First-principles data

r2SCAN meta-GGA run on cubic Er5Mg24 (space group I-43m, no. 217) finished: elastic constant C11 = 85.5 GPa, elastic constant C12 = 20.9 GPa, elastic constant C44 = 19.8 GPa
r2SCAN meta-GGA run on tetragonal Zr4ZnP (space group P4/mcc, no. 124) finished: Zn NQCC (absolute value) = 6.56 MHz, highest NQR transition frequency for Zn = 1.97 MHz, phosphorus electric field gradient (V_zz) = 7.63 ×10²¹ V/m², EFG asymmetry parameter η at the P site = 0.00
r²SCAN with HSE06 band edges run on orthorhombic CdAsP (space group I2_12_12_1, no. 24), Se atom occupying a P lattice site, under the most favorable growth conditions for the defect finished: E_f(q = +1, E_F = E_VBM) = 0.25 eV, E_f(q = 0, E_F = E_VBM) = 1.39 eV
r2SCAN meta-GGA run on huntite-type yttrium aluminum borate, (11-23) facet, outermost layer O, subsurface 2 O, from the bulk band edges finished: valence band maximum below the vacuum level = 7.61 eV
r²SCAN+rVV10 run on triclinic C20H15N2OP (space group P-1, no. 2) finished: energy above hull (E_hull) = 221 meV atom⁻¹, atomisation energy per atom = 5.29 eV/atom, crystallographic density D_x = 1.37 g/cm3
r²SCAN+rVV10 run on C12H16CoN6O2S2 (space group P-1) finished: elastic constant C24 = 2.7 GPa, elastic constant C25 = 4.2 GPa, elastic constant C26 = -0.7 GPa, elastic constant C34 = -2.3 GPa, elastic constant C35 = 2.0 GPa, elastic constant C36 = -0.6 GPa
r²SCAN+rVV10 run on trigonal YAgSe2 (space group P3m1, no. 156) finished: atomic volume = 26.0 Å^3/atom
r²SCAN+rVV10 shifted to the HSE06 gap run on beta-Pb3(PO4)2 (space group R-3m) finished: ordinary refractive index at 589 nm = 2.12, refractive index n_c at 589 nm = 2.09 [experimental value: Pb3(PO4)2 (C2/c): refractive index = 1.9702 (single crystal, at 589 nm, in the basal plane); Pb3(PO4)2 (hexagonal): refractive index = 1.936 (at 589 nm, along c)]
r2SCAN meta-GGA run on tetragonal RbAg2F6 (space group P4/mmm, no. 123) finished: first-neighbor distance r(Ag–F) = 2.05 Å, first-neighbor distance r(Rb–F) = 2.92 Å
HSE06 with spin–orbit coupling run on Al0.1875Ga0.8125N/Al0.375Ga0.625N on Al0.25Ga0.75N(0001) (remark: this method failed a lab check: barrier for holes) finished: ΔE_v (first layer relative to the second layer) = 0.148 eV
r²SCAN with HSE06 band edges run on tetragonal ZnGa2S4 (zinc thiogallate) (space group P-42m, no. 111), vacancy on the S sublattice finished: full width at half maximum of the emission band at 300 K for electron capture at charge +2 = 0.53 eV
DFT (PBEsol) run on Zn2STe (space group R3m), +5.4% shear strain between [0001] and [1-100] finished: softest optical mode frequency at q = 0 (negative if unstable) = 33.50 cm⁻¹
HSE06 hybrid DFT run on rhombohedral Cs2Rb2HgSb2 (space group R-3m, no. 166), (0001)-plane biaxial strain: +1% finished: m_e* = 0.27 mₑ
r²SCAN+U run on tetragonal LaCrO4 (lanthanum chromate(V)) (space group I4_1/amd, no. 141) finished: m_h* (ab plane) = 4.3 mₑ, hole effective mass along [001] = 4.8 mₑ
r²SCAN+rVV10 run on orthorhombic NbI2Br2 (space group Immm, no. 71), (112) facet finished: E_surf = 0.22 J/m²
r²SCAN+rVV10 run on As2TeSe6 (space group C2/m), at 300 K finished: 100 × F_cubic/F_harmonic at classical thermal displacements = 18, Γ_4ph as a percentage of Γ_total for heat-carrying phonons = 6, percentage contribution of tunneling to thermal conductivity = 9
r²SCAN+U run on cubic LaMn3Rh4O12 (space group Im-3, no. 204) finished: EFG asymmetry parameter η at the Rh site = 0.00, oxygen electric field gradient (V_zz) = -11.0 ×10²¹ V/m², EFG asymmetry parameter η at the O site = 0.61, O NQCC (absolute value) = 6.81 MHz, highest NQR transition frequency for O = 1.92 MHz
r2SCAN meta-GGA run on Ba2Cu(OH)6 (space group P21/c) finished: first-neighbor distance r(O–H) = 0.97 Å, first-neighbor distance r(Cu–O) = 1.95 Å, first-neighbor distance r(Ba–O) = 2.66 Å
r2SCAN meta-GGA run on Zn2SeS (space group P3m1), S and Se on each other's sites, charge: 0 finished: energy cost of swapping two nearby atoms = -0.07 eV
HSE06 with spin–orbit coupling run on monoclinic SrBi2O4 (space group C2/m, no. 12), holes finished: Seebeck coefficient at 300 K and a carrier concentration of 1e+18 cm⁻³ = 674 uV/K, Seebeck coefficient at 300 K and a carrier concentration of 1e+19 cm⁻³ = 476 uV/K, Seebeck coefficient at 300 K and a carrier concentration of 1e+20 cm⁻³ = 282 uV/K, Seebeck coefficient at 300 K and a carrier concentration of 1e+21 cm⁻³ = 116 uV/K
r2SCAN meta-GGA run on hexagonal BaPd2Si (space group P6_3/mmc, no. 194) finished: CIELAB lightness L* = 74, CIE 1976 a* coordinate = 5, CIELAB b* (+ yellow, − blue) = 2, chroma C* = 5
r²SCAN with HSE06 band edges run on andalusite (Al2SiO5), interstitial O finished: E(2+/+) - E_VBM = 0.21 eV, E_CBM - E(2+/+) = 6.62 eV, E(+/0) - E_VBM = 1.30 eV, E_CBM - E(+/0) = 5.53 eV, E(0/-) - E_VBM = 2.28 eV, E_CBM - E(0/-) = 4.54 eV
r2SCAN meta-GGA run on orthorhombic InGe3N5 (space group Pna2_1, no. 33) finished: crystallographic density D_x = 5.62 g/cm3, atomisation energy per atom = 4.34 eV/atom
r2SCAN meta-GGA run on tetragonal CaY2Au6 (space group I4/mmm, no. 139), (110) facet finished: E_surf = 0.87 J/m²